In experiments on MnS (Fm-3m), the cohesive energy is 773.7 kJ/mol (298.15 K, atomisation enthalpy at 298 K). In experiments on MnS (α, Fm-3m), the density is 3.99 g/cm³ (pycnometry). r2SCAN predicts that hexagonal MnS (manganese sulfide) (P6_3/mmc, #194) has a ρ_calc of 4.24 g cm⁻³, a decomposition energy (negative if stable) of 30 meV/atom and a cohesive energy per atom of 4.18 eV/atom.

Measurements on AgAlS2 (chalcopyrite, I-42d) find a density of 3.94 g/cm³. r2SCAN gives trigonal AgAlS2 (silver aluminum sulfide) (P3m1, #156) a ρ_calc of 4.50 g cm⁻³, a decomposition energy (negative if stable) of 74 meV/atom and a cohesive energy per atom of 3.93 eV/atom.

r2SCAN predicts that rhombohedral RbEuO2 (rubidium europium oxide) (R-3m, #166) has a ρ_calc of 6.23 g cm⁻³, a decomposition energy (negative if stable) of -138 meV/atom and a cohesive energy per atom of 4.66 eV/atom.

PBE gives zircon-type CeSiO4 a ρ_calc of 4.94 g cm⁻³, a decomposition energy (negative if stable) of 31 meV/atom and a cohesive energy per atom of 6.65 eV/atom.

r2SCAN gives BaMgSn3 (I4mm) a ρ_calc of 5.53 g cm⁻³, a decomposition energy (negative if stable) of 73 meV/atom, a cohesive energy per atom of 3.13 eV/atom and a D(E_F) of 0.38 per eV per atom.

Experimentally, BiOF (P4/nmm) has a density of 9.21 g/cm³ (zavaritskite, calculated from X-ray cell). r2SCAN predicts that zavaritskite (BiOF) (P4/nmm, #129) has a ρ_calc of 9.31 g cm⁻³, a decomposition energy (negative if stable) of -23 meV/atom and a cohesive energy per atom of 3.94 eV/atom.

r2SCAN+rVV10 predicts that La3TiSb5 (P63/mcm) has a ρ_calc of 7.16 g cm⁻³, a decomposition energy (negative if stable) of -18 meV/atom, a cohesive energy per atom of 4.69 eV/atom and a D(E_F) of 0.31 per eV per atom.

r2SCAN gives cubic LiNi2Si (lithium nickel silicide) (Fm-3m, #225) a ρ_calc of 6.13 g cm⁻³, a decomposition energy (negative if stable) of -47 meV/atom, a cohesive energy per atom of 4.37 eV/atom and a D(E_F) of 0.54 per eV per atom.

PBE gives orthorhombic Y3Ir2Pt2Ga4 intermetallic (Immm, #71) a ρ_calc of 10.44 g cm⁻³, a decomposition energy (negative if stable) of 15 meV/atom, a cohesive energy per atom of 5.34 eV/atom and a D(E_F) of 0.52 per eV per atom.

r2SCAN gives monoclinic Ba2CrS4 (barium chromium sulfide) (P2_1/m, #11) a ρ_calc of 3.93 g cm⁻³ and a cohesive energy per atom of 4.53 eV/atom.

As measured, Sr2GeSe4 (Ama2) has a density of 4.66 g/cm³ (orthorhombic, calculated from lattice parameters). r2SCAN+rVV10 predicts that gamma-Sr2GeSe4 has a ρ_calc of 4.66 g cm⁻³, a decomposition energy (negative if stable) of -12 meV/atom and a cohesive energy per atom of 4.19 eV/atom.

r2SCAN predicts that tetragonal ThMn2Si2 (thorium manganese silicide) (I4/mmm, #139) has a ρ_calc of 7.49 g cm⁻³, a decomposition energy (negative if stable) of -105 meV/atom, a cohesive energy per atom of 4.98 eV/atom and a D(E_F) of 0.36 per eV per atom.

r2SCAN predicts that Ba2RuP (P4/nmm) has a ρ_calc of 4.71 g cm⁻³, a decomposition energy (negative if stable) of 57 meV/atom, a cohesive energy per atom of 4.16 eV/atom and a D(E_F) of 0.41 per eV per atom.

PBEsol gives hexagonal VGa2 intermetallic (P6/mmm, #191) a ρ_calc of 7.469 g cm⁻³, a mean distance to the closest neighbouring atom of 2.536 Å, a unit-cell edge length a of 4.324 Å, a c of 2.614 Å and an average nearest-neighbor distance at the 3-coordinate Ga site of 2.497 Å.

PBE gives orthorhombic K3NbSe4 (potassium niobium selenide) (Cmc2_1, #36) a ρ_calc of 3.21 g cm⁻³, a decomposition energy (negative if stable) of 17 meV/atom and a cohesive energy per atom of 3.63 eV/atom.

r2SCAN+U predicts that KCrO2 (Fd-3m) has a ρ_calc of 4.29 g cm⁻³ and a decomposition energy (negative if stable) of 164 meV/atom.